Calculated properties

r2SCAN+rVV10 predicts that barium nickel oxide (BaNiO2) [P3121] has a net magnetic moment of 2.0 μB/formula unit. r2SCAN+D4 predicts that Sb3TeSe2 [P-3m1] has a total magnetic moment of 0.00 μB per formula unit. DFT-r2SCAN gives NiAs-type BeTe [P63/mmc] a net magnetic moment of 0.00 μB per formula unit. r2SCAN+rVV10 predicts that Mn2AsTe [I4/mmm] has a net magnetic moment of 0.00 μB per formula unit. r2SCAN+rVV10 predicts that CsHg(NO3)Br2 [P63/mmc] has a total magnetic moment of 0.00 μB per formula unit. WC gives barium iron niobium oxide (Ba2FeNbO6) [P4/mmm] (remark: not the ground state) a net moment per formula unit of 4.1 μB. DFT-r2SCAN gives Lu5Si5O17 [P1] a net moment per formula unit of 0.00 μB. DFT-HSE06 gives CrAs3Se6S2 [C2/m] (remark: another spin order may be lower) a magnetic moment per formula unit of 2.42 μB.